- copper molybdenum oxide (Cu<sub>2</sub>MoO<sub>4</sub>) in R-3, temperature: 300: Boltzmann equation in r2SCAN+U average frequency-normalised phonon broadening at 300 K from r2SCAN+U Boltzmann transport calculations 23.6 %